Formula; Symmetry; Method; Result
vacancy-ordered double perovskite cesium hexabromostannate; Fm-3m; MACE-MPA-0+D3(BJ) (machine-learned potential); "volume of the unit cell 1293 Å³; number of atoms in the cell 36"
rubidium yttrium plutonium oxide (Rb4YPu3O12); Immm; r2SCAN+U; volume of the unit cell (40 atoms) 637.2 Å³
zirconium titanium selenide (ZrTiSe6); Pm; r2SCAN+D3(BJ); "unit cell volume 182.5 Å³; number of atoms in the cell 8; volume per atom 22.81 Å³"
indium aluminum oxide (InAlO3); Pm-3m; GGA-PBE; "cell volume V 51.39 Å³; number of formula units Z 1"
Nb4ZnC2P; P-6m2; GGA-PBEsol; unit cell volume (8 atoms) 110.4 Å³
palladium telluride (Pd3Te2); R32; PET-OMat-S (machine-learned potential); cell volume V (hexagonal axes, Z = 3) 329.2 Å³
GePb11; P31m; PET-OMAD-S (machine-learned potential); "volume of the conventional unit cell 475.6 Å³; number of atoms in the cell 12; volume per atom 39.63 Å³"
Cs3SbAsI9; P3m1; PBE+D3(BJ); "unit cell volume 608.2 Å³; number of formula units Z 1; volume per atom 43.44 Å³"
indium gallium aluminum nitride (In2Ga3Al3N8); Pm; PET-OMAD-S (machine-learned potential); "unit-cell volume 192.3 Å³; number of formula units Z 1; volume per atom 12.02 Å³"
In2ZnGeN4; I-4; GGA-PBEsol; unit cell volume (Z = 2) 212.0 Å³
potassium indium molybdenum oxide (KInMo2O8); P-3m1; HSE06; unit cell volume (12 atoms) 218.5 Å³
wurtzite beryllium oxide; -; GGA-PBEsol; volume of the unit cell (Z = 2) 27.52 Å³
potassium sodium gallium telluride (KNaGa2Te4); I422; PET-OMAD-S+D3(BJ) (machine-learned potential); "conventional cell volume 429.1 Å³; number of formula units Z 2; volume per atom 26.82 Å³"
gallium nitride (GaN); Pm-3n; HSE06; unit cell volume (Z = 6) 167.2 Å³
Hf3Co2In3 intermetallic; P-62m; MACE-MPA-0 (machine-learned potential); "unit cell volume 148.0 Å³; number of atoms in the cell 8; volume per atom 18.50 Å³"
Ba4AsTe2Br; I4/mmm; MS-B86bl; "unit cell volume 685.8 Å³; number of formula units Z 2; volume per atom 42.87 Å³"
scandium aluminum gallium oxide (Sc6AlGaO); F-43m; GGA-PBEsol; "cell volume V 659.2 Å³; number of atoms in the cell 36"
WRe intermetallic; Cmmm; GGA-PBE; unit cell volume (4 atoms) 62.23 Å³
YAu2; I4/mmm; MACE-MPA-0 (machine-learned potential); unit cell volume (6 atoms) 129.2 Å³
uranium iron antimonide (U3Fe3Sb4); I-43d; r2SCAN+rVV10; "cell volume 847.6 Å³; number of formula units Z 4"
strontium copper hafnium oxide (SrCu3Hf4O12); Im-3; r2SCAN+U; "unit cell volume 467.6 Å³; number of atoms in the cell 40; volume per atom 11.69 Å³"
Li4CaB2O6; Pnnm; GGA-PBE; unit-cell volume (26 atoms) 265.5 Å³
Nb4C3N; Pm-3m; r²SCAN; "unit cell volume 88.98 Å³; number of atoms in the cell 8"
lithium platinum iridium telluride (Li9Pt2Ir8Te20); P-3m1; r2SCAN+rVV10; cell volume (Z = 1) 852.5 Å³